ZrMoP in P-62m, #189 | PET-OMAD, quasi-harmonic to first order (on a structure that the potential relaxed and DFT didn't) | linear thermal expansion coefficient α_c at 300 K calculated with a machine learning interatomic potential 12.3 ×10⁻⁶ K⁻¹
Zr3Si2 in P4/mbm, #127 | a learned potential, quasi-harmonic to first order, on a structure that the potential relaxed and DFT didn't | linear thermal expansion coefficient α_c at 300 K calculated with a machine learning interatomic potential 8.5 ×10⁻⁶ K⁻¹
TaNbSn in Cmcm, #63 | a learned potential, quasi-harmonic to first order, on a structure that the potential relaxed and DFT didn't | linear thermal expansion coefficient α_c at 300 K calculated with a machine learning interatomic potential 7.0 ×10⁻⁶ K⁻¹
BaOs4Sb12 in Im-3, #204 | a learned potential, quasi-harmonic to first order, on a structure that the potential relaxed and DFT didn't | linear thermal expansion coefficient α_c at 300 K calculated with a machine learning interatomic potential 7.5 ×10⁻⁶ K⁻¹